Computed values

PBEsol+SOC predicts that Pt2CuAl [P4/mmm] has an electron–phonon mass-enhancement parameter λ of 0.17, a percentage of the electron-phonon coupling constant λ from the three lowest branches of 61 %, a SC transition temperature (Tc) of 0.00 K, a superconducting critical temperature Tc (anisotropic calculation) of 0.00 K, a phonon-enhanced Sommerfeld coefficient of 2.1 mJ/(K² mol of formula units) and a spin-summed Fermi-level DOS of 0.19 per eV per atom.
r2SCAN meta-GGA gives BS3Sm [Pna21] a hole eff. mass (c direction) of 1.2 m₀, an a-axis hole mass mh,a of 3.4 m₀ and a mh* (∥ b) of 4.7 m₀.
HSE06+D3(BJ) predicts that Bi8SeS5 [C2/m] has a calculated band-gap energy of 0.00 eV.
r2SCAN+rVV10 predicts that C22H20Ag2F6N4O6S2 [P-1] has a mean atomic volume of 10.1 Å³/atom.
r2SCAN+rVV10 predicts that AcLaSe4Tl2 [P2/m] has a ⟨V_Bader⟩(Tl) of 32.6 Å3, a ⟨V_Bader⟩(La) of 22.6 Å3, a ⟨V_Bader⟩(Ac) of 25.8 Å3 and a ⟨V_Bader⟩(Se) of 37.1 Å3.
r2SCAN+rVV10 predicts that AgBr2ClLi2 [Cmc21] has a distance to the convex hull of 61 meV/atom, an atomization energy per atom of 3.15 eV per atom and a ρ of 3.57 g/cm³.
r2SCAN meta-GGA gives LaNbO6Ti [C2] a second-order elastic constant C11 of 182 GPa, a second-order elastic constant C12 of 73.6 GPa, a second-order elastic constant C13 of 99.8 GPa, a second-order elastic constant C22 of 221 GPa, a second-order elastic constant C23 of 128 GPa and a second-order elastic constant C33 of 230 GPa.
r2SCAN meta-GGA gives H2MgO6Se2 [P21/c] a second-order elastic constant C11 of 97.1 GPa, a second-order elastic constant C12 of 15.7 GPa, a second-order elastic constant C13 of 21.2 GPa, a second-order elastic constant C22 of 58.8 GPa, a second-order elastic constant C23 of 40.5 GPa and a second-order elastic constant C33 of 71.2 GPa.
r2SCAN meta-GGA predicts that Cr6US8 [R-3] has a number of electrons in occupied 3d states per Cr atom of 4.9, a normalized first moment of the occupied Cr 3d projected density of states about EF of -2.62 eV, a number of electrons in occupied 6d states per U atom of 1.8, a number of electrons in occupied 5f states per U atom of 3.2, a normalized first moment of the occupied U 5f projected density of states about EF of -0.40 eV and a number of electrons in occupied 3p states per S atom of 4.7.
r2SCAN+rVV10 predicts that Ca3PdSb3 [C2/m] has a Ca 3d partial density of states at the Fermi level per eV per Ca atom of 0.26, a Pd 4d partial density of states at the Fermi level per eV per Pd atom of 0.26, a Sb 5s partial density of states at the Fermi level per eV per Sb atom of 0.035 and a Sb 5p partial density of states at the Fermi level per eV per Sb atom of 0.45.
HSE06+SOC predicts that holes in AgOP2Y2 [C2/m] has a thermoelectric power (TEP) at 900 K with doping of 1e+18 per cubic centimetre of 9 μV K⁻¹, a thermoelectric power (TEP) at 900 K with doping of 1e+19 per cubic centimetre of 127 μV K⁻¹, a thermoelectric power (TEP) at 900 K with doping of 1e+20 per cubic centimetre of 234 μV K⁻¹ and a thermoelectric power (TEP) at 900 K with doping of 1e+21 per cubic centimetre of 87 μV K⁻¹.
r2SCAN+rVV10 predicts that C24H31BN9Tl [R3m] has a ⟨V_Bader⟩(Tl) of 32.6 Å3, a ⟨V_Bader⟩(B) of 1.8 Å3, a ⟨V_Bader⟩(C) of 8.9 Å3, a ⟨V_Bader⟩(N) of 17.0 Å3 and a ⟨V_Bader⟩(H) of 7.1 Å3.
r2SCAN meta-GGA predicts that CrFe2LuO6 [R3] has a formation energy of -2.37 eV per atom.
DFT (PBEsol) predicts that AsIn5P3Sb [Cm] has a Debye temperature (elastic) of 255.4 K.
r2SCAN meta-GGA predicts that Au4Zr3 [I4/mmm] has an interstitial electron count per f.u. of 0.18.
HSE06 hybrid DFT gives Sr2AgZn [Amm2] a density of states within about 0.2 eV of the Fermi energy of 0.620 states/eV per atom and a mean magnitude of the group velocity on the Fermi surface of 4.864 10⁵ m/s.
r2SCAN meta-GGA gives Mg6ScY [P4/mmm] a formation energy of -0.05 eV per atom.
r2SCAN+rVV10 predicts that NSr2 [P-3m1] has a monolayer thickness excluding van der Waals radii of 2.73 Å, a strain ε of the layer when freed from the bulk of 0.4 %, a d_interlayer (bulk) of 6.99 Å and a distance of closest approach between atoms of different layers of 4.79 Å.
r2SCAN meta-GGA predicts that SrIrZn3 [C2/m] has an ωp of 3.63 eV, a r.m.s. Fermi speed of 4.44 ×10⁵ m/s, a ρλ of 18.6 ×10⁻¹⁶ Ω m², a lowest Drude plasma frequency of 2.08 eV, a maximum plasma frequency of 4.52 eV and a resistivity × MFP along the best axis of 13.1 ×10⁻¹⁶ Ω m².
r2SCAN meta-GGA predicts that BiScWO6 [P-31c] has an electron effective mass in the ab plane of 0.87 m₀ and a c-axis electron effective mass of 0.58 m₀.
HSE06 hybrid DFT gives the (101) surface of Nb2Si [I4/mcm] (9.8 Å film) (remark: doubtful: it includes the strain energy of another functional's geometry) a γ_surf of 2.60 J/m2.
r2SCAN meta-GGA gives a Cr_Fe center in linzhiite (FeSi2) (substitution level 1/8) a density of states within about 0.4 eV of the Fermi energy of 0.249 states/eV per atom.
r2SCAN meta-GGA predicts that CaCuGa2 [Cmcm] has a K0 of 56 GPa.
r2SCAN with HSE06 band edges predicts that a Cl_O center in O6Sc2Te [P42/mnm] (Wyckoff position 4f (0.29, 0.29, 0), growth conditions most favorable for the defect) (remark: further charges may be stable) has an energy of defect formation with the Fermi level at the gap centre of 2.96 eV.
HSE06 hybrid DFT gives BaCaTe4 [I422] a calculated band-gap energy of 0.93 eV.
r2SCAN meta-GGA gives B6Nb3Ta2 [Cmmm] a ⟨V_Bader⟩(Ta) of 13.1 Å3, a ⟨V_Bader⟩(Nb) of 12.2 Å3 and a ⟨V_Bader⟩(B) of 9.2 Å3.
r2SCAN+SOC gives K2Ba2O3 [C2/m] a SOC-induced valence-band spin splitting of 0.00 meV, a coefficient α of the SOC-induced valence-band spin splitting of 0.00 eV Å, a magnitude of the conduction-band spin splitting of 0.00 meV and a spin-splitting coefficient α for conduction electrons of 0.00 eV Å.
r2SCAN meta-GGA gives La5PdAu2 [Pbam] a La 5d partial density of states at the Fermi level per eV per La atom of 1.22, a La 4f partial density of states at the Fermi level per eV per La atom of 0.14, a Pd 4d partial density of states at the Fermi level per eV per Pd atom of 0.11 and an Au 5d partial density of states at the Fermi level per eV per Au atom of 0.067.
r2SCAN meta-GGA gives Ga4IrSc [Cmcm] an energy width ΔE of the hyperbolic window of 0.00 eV and a ⟨ε2^inter⟩ (800–2500 nm) of 39.
PET-MAD-S 1.6+D3(BJ) (machine-learned potential) gives Al2Se5 [C2/m] a K0 of 22 GPa.
r2SCAN meta-GGA predicts that Ga2(SeO4)3 [R-3] has a conduction-band effective mass of 0.53 m₀.
r2SCAN+rVV10 predicts that AmCl6Cs2Cu [Fm-3m] has a nearest-neighbour Cu–Cl distance of 2.49 Å, a nearest-neighbour Am–Cl distance of 2.72 Å and a nearest-neighbour Cs–Cl distance of 3.69 Å.